DFT results

r²SCAN gives the interface between ScZr and a-HfO2 (remark: a learned potential made the glass; this method failed a lab check: effective work function on HfO₂) an effective work function (EWF) of 3.40 eV.
r²SCAN predicts that crystalline Ti3MoC4 on amorphous ZrO2 with 4.5 O/nm² between them (remark: a learned potential made the glass; this method failed its lab check) has an effective work function (EWF) of 3.885 eV.
r²SCAN predicts that the interface between crystalline HfC and a-Al2O3 (remark: a learned potential made the glass; this method failed its lab check) has an effective work function (EWF) of 4.339 eV.
r²SCAN gives the interface between Mo and a-HfSiO4 (remark: a learned potential made the glass; this method failed a lab check: effective work function on HfO₂) an effective work function (EWF) of 4.038 eV.
r²SCAN gives the interface between NbSi3 and a-Al2O3 (remark: a learned potential made the glass; this method failed a lab check: effective work function on HfO₂) an effective work function (EWF) of 4.033 eV.
r²SCAN gives the interface between largely disordered Zr3Ba and a-HfO2 (remark: a learned potential made the glass; this method failed its lab check) an effective work function (EWF) of 3.230 eV.